compound & symmetry & case & theory & remark & result & experiment \\
\hline
La4PNS2 & P2/m & - & r2SCAN & - & colour CIELAB (L*) 46; colour CIELAB (a*) -10; colour CIELAB (b*) -17; colour CIELAB (C*) 20 & - \\
Cr(110) in contact with Zr-terminated Zr2SnC(0001) (211 MAX type) & - & - & r2SCAN+rVV10 & - & work of separation 4.27 J/m²; work of adhesion (at most twice the metal's surface energy) 4.27 J/m²; contact angle 69 degrees; spacing 2.57 Å & - \\
CuAu-type copper indium sulfide & - & +0.5% uniaxial strain along [110] & r2SCAN0 & - & calculated band gap 2.11 eV & unstrained CuInS2 (chalcopyrite, I-42d): band gap = 1.5 eV \\
Be2KPH2 & Cmcm & - & r2SCAN & - & energy above hull 0.0 meV/atom; cohesive energy 3.18 eV/atom; density 1.66 g/cm³ & - \\
ZnFe2Sc3 & P4/mmm & - & r2SCAN & - & interband ε2 (3 eV) 11; interband ε2 (5 eV) 8.6 & - \\
Mo5WNb4 & P4/mmm & - & r2SCAN & - & interband ε2 (3 eV) 21; interband ε2 (5 eV) 21 & - \\
NbLi7O6 & R3 & - & HSE06, of the electrons alone, at long wavelengths & - & birefringence 0.041; refractive index 1.801 & - \\
Ge2Te3 & Pnma & - & SevenNet-0 (machine-learned potential) & doubtful: it includes the strain energy of another functional's geometry & formation energy -0.04 eV per atom & - \\
PdRb2H4 & P42/mnm & - & r2SCAN & - & highest polar longitudinal frequency 1588 cm-1 & - \\
BiSrBS4 & C2/m & -1.2% biaxial strain in the (100) plane & PBEsol & without LO-TO splitting & highest zone-center phonon 904 cm⁻¹ & - \\
W3Ni2Cs2O12 & P213 & temperature: 300 & r2SCAN+U & without scattering by spins & lattice thermal conductivity in its best direction at 300 K by the Boltzmann equation in r2SCAN+U 0.77 W/(m K); mean lattice thermal conductivity with one isotope of each element at 300 K by the Boltzmann equation in r2SCAN+U 0.77 W/(m K); lattice thermal conductivity along a at 300 K by the Boltzmann equation in r2SCAN+U 0.77 W/(m K); lattice thermal conductivity along b at 300 K by the Boltzmann equation in r2SCAN+U 0.77 W/(m K); lattice thermal conductivity along c at 300 K by the Boltzmann equation in r2SCAN+U 0.77 W/(m K) & - \\
Mn2SrSb2 & P-3m1 & at 300 K & r2SCAN+rVV10 & - & lattice thermal conductivity (a) 6.8 W/(m K); lattice thermal conductivity (b) 6.8 W/(m K); lattice thermal conductivity (c) 6.1 W/(m K) & - \\
Cu2YMg & Fm-3m & titanium incorporated on the yttrium sublattice, 1 in 8 & PBEsol & - & substitution energy 0.35 eV & - \\
magnesium oxide (MgO) & - & interstitial aluminum atom & r2SCAN with HSE06 band edges & further charges may be stable & transition level above valence band (+3/+2) 4.44 eV; transition level below conduction band (+3/+2) 2.10 eV; transition level above valence band (+2/+1) 4.82 eV; transition level below conduction band (+2/+1) 1.72 eV; transition level above valence band (+1/0) 6.49 eV; transition level below conduction band (+1/0) 0.05 eV & - \\
PtCd2BaSi & I4mm & - & HSE06 & - & calculated band gap 0.00 eV & - \\
SnNi8Fe2 & C2/m & - & r2SCAN & - & states at the Fermi level per eV per atom of its element (Fe 3d) 0.50; states at the Fermi level per eV per atom of its element (Ni 3d) 0.70; states at the Fermi level per eV per atom of its element (Sn 5s) 0.067; states at the Fermi level per eV per atom of its element (Sn 5p) 0.27 & - \\